Task: estimate the hybrid DFT (HSE06) result for monoclinic RbCrF4 (space group C2/c).
Answer: calculated electronic band gap 5.02 eV

Q: What does hybrid DFT (HSE06) give for K2CuPt2O6 (space group C2/m)?
A: The calculated electronic band gap is 3.40 eV.